{"compound": "AlGeO3", "space_group": "P-31m, No. 162", "method": "r²SCAN", "bulk modulus B [GPa]": 146}